Co₅Ga (space group C2/m, #12); HSE06; net moment: 8.95 μB/formula unit